At the r²SCAN + spin-orbit coupling level, SeI3 (C2/m) shows a spin splitting of the valence band of 0.00 meV, a valence-band spin-splitting coefficient α of 0.00 eV Å, a conduction band spin-splitting energy of 0.00 meV and a spin-splitting coefficient α_CB of 0.00 eV Å.

According to r²SCAN + spin-orbit coupling, Ag2HfCl6 (P-31m) has a spin splitting of the valence band of 0.00 meV, a valence-band spin-splitting coefficient α of 0.00 eV Å, a conduction band spin-splitting energy of 0.00 meV and a spin-splitting coefficient α_CB of 0.00 eV Å.

According to r²SCAN + spin-orbit coupling, BaZn(CO3)F2 (P6_3/m) has a spin splitting of the valence band of 0.00 meV, a valence-band spin-splitting coefficient α of 0.00 eV Å, a conduction band spin-splitting energy of 0.00 meV and a spin-splitting coefficient α_CB of 0.00 eV Å.

At the r²SCAN + spin-orbit coupling level, Fr2SnI6 (Fm-3m) shows a spin splitting of the valence band of 0.00 meV, a valence-band spin-splitting coefficient α of 0.00 eV Å, a conduction band spin-splitting energy of 0.00 meV and a spin-splitting coefficient α_CB of 0.00 eV Å.

At the r²SCAN + spin-orbit coupling level, BaSr11Al4O16F4 (P422) shows a spin splitting of the valence band of 0.00 meV and a conduction band spin-splitting energy of 0.00 meV.

At the r²SCAN + spin-orbit coupling level, YAgTeS (R-3m) shows a spin splitting of the valence band of 0.00 meV, a valence-band spin-splitting coefficient α of 0.00 eV Å, a conduction band spin-splitting energy of 0.00 meV and a spin-splitting coefficient α_CB of 0.00 eV Å.

According to r²SCAN + spin-orbit coupling, C10H10AgF6N4PS (P2_12_12) has a spin splitting of the valence band of 35 meV, a valence-band spin-splitting coefficient α of 0.14 eV Å and a conduction band spin-splitting energy of 2 meV.

According to r²SCAN + spin-orbit coupling, Rb2SiS4 (C2/m) has a spin splitting of the valence band of 0.00 meV, a valence-band spin-splitting coefficient α of 0.00 eV Å, a conduction band spin-splitting energy of 0.00 meV and a spin-splitting coefficient α_CB of 0.00 eV Å.

According to r²SCAN + spin-orbit coupling, CsZn4SbO7 (P6_3mc) has a spin splitting of the valence band of 8 meV and a conduction band spin-splitting energy of 0.00 meV.

According to r²SCAN + spin-orbit coupling, RbKBeBr4 (P2_1/m) has a spin splitting of the valence band of 0.00 meV, a valence-band spin-splitting coefficient α of 0.00 eV Å, a conduction band spin-splitting energy of 0.00 meV and a spin-splitting coefficient α_CB of 0.00 eV Å.

At the r²SCAN + spin-orbit coupling level, C15H12Cl2N2O3 (Cc) shows a spin splitting of the valence band of 1 meV and a conduction band spin-splitting energy of 0.00 meV.

According to r²SCAN + spin-orbit coupling, Zr2Pd2AlSb (I-42d) has a spin splitting of the valence band of 0.00 meV, a conduction band spin-splitting energy of 0.00 meV and a spin-splitting coefficient α_CB of 0.12 eV Å.